Calculated properties

Q: What does Boltzmann equation in r2SCAN+rVV10 give for InGeSe (R-3m, #166)?
A: The ratio of coherence conductivity κc to total lattice thermal conductivity κL at 300 K (BTE with the r2SCAN functional) is 0.37 %, the κ_lat along the lowest-conductivity axis (T = 300 K, BTE, r²SCAN) is 1.93 W/mK and the r2SCAN BTE mode-averaged phonon linewidth normalized by frequency at 300 K is 0.59 %.